First-principles data

CCSD(T) embedded in RPA+ gives nickel hopping between interstitial positions in bixbyite In2O3 (doubly positive, unpaired electrons: 2) (remark: this method missed its lab check) a migration barrier in all three dimensions of 1.27 eV.

r²SCAN on a learned potential's paths predicts that silver hopping between interstitial positions in chalcopyrite AlAgSe2 (ion charge: 1, path: the easiest) has a migration energy barrier of 0.04 eV.

DFT (r2SCAN) gives chlorine hopping between interstitial positions in zinc blende GaP (singly positive) (remark: not checked against measurements) a migration barrier in all three dimensions of 1.14 eV.

DFT (r2SCAN) predicts that Mg migration by the vacancy mechanism in Al2O3 (corundum, on Al's site, paired with a vacancy of Al, charge -4) (remark: 1 of the search's elastic bands or relaxations gave no result, which could hide a lower path; The guest and the vacancy have formal charges of one sign, so they may repel, and be kept together only by the definition; this method missed its lab check) has a migration energy barrier Em within the (0 0 1) plane of 2.53 eV.

HSE06 on a learned potential's paths gives vacancy-mediated oxygen self-diffusion in WIn6O12 [R-3, no. 148] (ion charge: -2, path: the easiest) a migration energy barrier of 0.92 eV.

DFT (r2SCAN) predicts that silver hopping between interstitial positions in rhombohedral YOF [R-3m, no. 166] (singly positive) has an energy barrier for three-dimensional migration of 2.75 eV.

HSE06 on a learned potential's paths gives vacancy-mediated sodium self-diffusion in NaBe2BO3F2 [C2, no. 5] (ion charge: 1, path: the easiest) a migration energy barrier of 0.70 eV.

RPA+ on HSE06's orbitals predicts that iron hopping between interstitial positions in ordered zinc blende GaInAs2 (singly positive, unpaired electrons: 3) (remark: The search reached its limit of time before it had tried every likely hop, so a lower path is likelier than usual; The program warned of gap_may_close) has a migration energy barrier Em within the (0 0 1) plane of 0.36 eV.

HSE06 on a learned potential's paths predicts that Mg migration by the interstitial mechanism in MgFe2PdO6 [R3] (charge: 2, path: the easiest) has a migration energy barrier of 2.23 eV.

hybrid DFT (HSE06) gives hydrogen hopping between interstitial positions in zinc blende ZnTe [F-43m, no. 216] (singly positive) an energy barrier for three-dimensional migration of 0.49 eV.

RPA+ on HSE06's orbitals predicts that platinum hopping between interstitial positions in wurtzite ZnO (net charge 0) (remark: this method missed its lab check) has a migration energy barrier Em within the (0 0 1) plane of 1.32 eV.

hybrid DFT (HSE06) gives Zn migration by the interstitial mechanism in BN [P63/mmc] (hexagonal, charge 0) a 2D migration barrier in the (0 0 1) plane of 0.06 eV.